First-principles data

tetragonal Ag2 Be1 Se4 Si1 [I-4] / r²SCAN (remark: signs depend on the cell's orientation) / frequency-doubling coefficient d14 22.2 pm/V / frequency-doubling coefficient d31 10.3 pm/V
rhombohedral Ge1 Nb1 O12 P3 [R3c] / r²SCAN (remark: signs depend on the cell's orientation) / frequency-doubling coefficient d33 -3.02 pm/V / frequency-doubling coefficient d22 1.76 pm/V / frequency-doubling coefficient d31 1.54 pm/V
monoclinic B3 Ca4 Ho1 O10 [Cm] / r²SCAN (remark: signs depend on the cell's orientation) / frequency-doubling coefficient d12 1.79 pm/V / frequency-doubling coefficient d32 1.13 pm/V / frequency-doubling coefficient d13 -0.87 pm/V / frequency-doubling coefficient d11 -0.68 pm/V / frequency-doubling coefficient d33 -0.64 pm/V / frequency-doubling coefficient d31 -0.59 pm/V
rhombohedral Cl1 Cs1 O3 [R3m] / r²SCAN (remark: signs depend on the cell's orientation) / frequency-doubling coefficient d22 0.66 pm/V / frequency-doubling coefficient d33 0.65 pm/V / frequency-doubling coefficient d31 -0.31 pm/V
rhombohedral As1 Ca1 Se1 Y1 [R3m] / r²SCAN (remark: signs depend on the cell's orientation) / frequency-doubling coefficient d22 23.9 pm/V / frequency-doubling coefficient d31 -8.51 pm/V / frequency-doubling coefficient d33 1.27 pm/V
Li3TaO4 [Pmn21] / r²SCAN (remark: signs depend on the cell's orientation) / frequency-doubling coefficient d31 -0.85 pm/V / frequency-doubling coefficient d32 -0.83 pm/V / frequency-doubling coefficient d33 0.35 pm/V
monoclinic As3 Be2 P1 Sn2 [C2] / r²SCAN (remark: signs depend on the cell's orientation) / frequency-doubling coefficient d23 -38.2 pm/V / frequency-doubling coefficient d16 30.1 pm/V / frequency-doubling coefficient d14 -23.1 pm/V / frequency-doubling coefficient d22 -4.42 pm/V
orthorhombic B3 F3 Li2 O4 [P212121] / r²SCAN (remark: signs depend on the cell's orientation) / frequency-doubling coefficient d14 0.10 pm/V
orthorhombic RbOH·H2O [Cmc21] / r²SCAN (remark: signs depend on the cell's orientation) / frequency-doubling coefficient d33 0.56 pm/V / frequency-doubling coefficient d32 0.30 pm/V / frequency-doubling coefficient d31 0.29 pm/V
tetragonal AlVO4 (aluminum vanadium oxide) [I-4] / r²SCAN (remark: signs depend on the cell's orientation) / frequency-doubling coefficient d31 2.72 pm/V / frequency-doubling coefficient d14 0.78 pm/V
orthorhombic Ag1 N1 O2 [Imm2] / r²SCAN (remark: signs depend on the cell's orientation) / frequency-doubling coefficient d32 20.2 pm/V / frequency-doubling coefficient d33 -9.89 pm/V / frequency-doubling coefficient d31 0.14 pm/V
tetragonal BaTiO3 / r²SCAN (remark: signs depend on the cell's orientation) / frequency-doubling coefficient d31 11.4 pm/V / frequency-doubling coefficient d33 7.97 pm/V
chalcopyrite AgAlS2 / r²SCAN (remark: signs depend on the cell's orientation) / frequency-doubling coefficient d14 3.51 pm/V
CdInPS [R3m] / r²SCAN (remark: signs depend on the cell's orientation) / frequency-doubling coefficient d33 41.7 pm/V / frequency-doubling coefficient d22 -30.9 pm/V / frequency-doubling coefficient d31 -18.5 pm/V
ZnS [P3m1] / r²SCAN (remark: signs depend on the cell's orientation) / frequency-doubling coefficient d33 11.4 pm/V / frequency-doubling coefficient d31 -5.11 pm/V / frequency-doubling coefficient d22 0.01 pm/V
tetragonal Be1 Cd1 P4 Si2 [I-4] / r²SCAN (remark: signs depend on the cell's orientation) / frequency-doubling coefficient d14 -50.6 pm/V / frequency-doubling coefficient d31 -3.01 pm/V